Computed values

Calculations on Au3 Sb1 Te1 [R3m, #160] with r²SCAN+rVV10 yield a maximum ρλ over the transport axes of 738 ×10⁻¹⁶ Ω m².
Calculations on KZn2(HPO4)(PO4) [P-1] with r2SCAN yield a ΔE_f of -2.14 eV atom⁻¹.
With r²SCAN with spin–orbit coupling, we obtain for electrons in FeSbS [P21/c] (remark: The undoped crystal's own electrons and holes change the coefficient by 10 μV/K or more up to 10¹⁸ per cm³ at 600 K and up to 10²⁰ at 900 K, and the second set's often at heavier doping and lower temperature too. Those values hang on the gap, and on giving electrons and holes the same relaxation time. r2SCAN usually makes a gap too narrow) a maximum S²σ/τ at 300 K of 25 ×10¹⁰ W/(m K² s), a maximum S²σ/τ at 600 K of 45 ×10¹⁰ W/(m K² s) and a maximum S²σ/τ at 900 K of 55 ×10¹⁰ W/(m K² s).
Calculations on Pt3 S2 Se3 Te1 [Cm, #8] (uniaxial strain ∥ [010]: -1%) with r²SCAN+D3(BJ) yield a lowest optical phonon frequency at Γ (imaginary shown as negative) of 67.45 cm⁻¹.
With r2SCAN, we obtain for MgV4Ir5 [P4/mmm] a shear modulus of 123 GPa, a Young's modulus (Y) of 313 GPa, a Poisson ratio of 0.28, a ρ of 14.1 g/cc, a bulk modulus of 233 GPa and an elastic anisotropy index Aᵁ of 0.55.
Calculations on a film of I4/mmm K2HgO2 (001) on F-43m SiGe (110) with r²SCAN+rVV10 yield a W_sep of 0.279 J m⁻², a minimum atom–atom distance between film and substrate of 3.60 Å and an interfacial dipole of -2.13 eV.
With r2SCAN, we obtain for orthorhombic MnAl6 a cell volume per atom of 14.9 Å3/atom.
With r2SCAN, we obtain for Al1 Ba1 Pt2 [R-3m, #166] a mean atoms-in-molecules (AIM) basin volume for Ba of 27.1 Å3, a mean atoms-in-molecules (AIM) basin volume for Pt of 29.3 Å3 and a mean atoms-in-molecules (AIM) basin volume for Al of 8.4 Å3.
Calculations on MoCr8 [I4/mmm] with PBEsol yield a B_0 of 278 GPa.
With r2SCAN, we obtain for Sc2Mg2InGa [P-6m2] an occupation n_3d per Sc atom of 1.9, a scandium 3d band centre (filled states only, Fermi level at zero) of -1.20 eV, an occupation n_5s per In atom of 1.4, an indium 5s band centre (filled states only, Fermi level at zero) of -5.92 eV, an occupation n_5p per In atom of 3.3 and an indium 5p band centre (filled states only, Fermi level at zero) of -2.00 eV.
Calculations on Br2 Hg1 I2 Na2 [P1, #1] (at the lattice parameters of Ag2HgBr2I2) with PBEsol (remark: without LO-TO splitting) yield a highest phonon wavenumber at q = 0 (without LO–TO splitting) of 204 cm⁻¹.
Calculations on ordered NaSn0.5Ge0.5O2 [Pmn2_1, #31] with r2SCAN yield a distance to the convex hull of 43 meV atom⁻¹, a cohesive energy per atom of 4.35 eV atom⁻¹, a ρ of 4.29 g/cc and a formation enthalpy with spin-orbit coupling of -1.766 eV atom⁻¹.